r2SCAN+U run on RbCaTiF6 [Imma] finished: energy of formation = -3.73 eV per atom